First-principles data

DFT (PBEsol) run on PbAu₂Ag (#36), ε_biax = -0.75% in the (100) plane finished: distance from Ag to its farthest first-shell neighbor = 3.373 Å, lattice strain Δd/d0 of the (100) planes = 1.730 %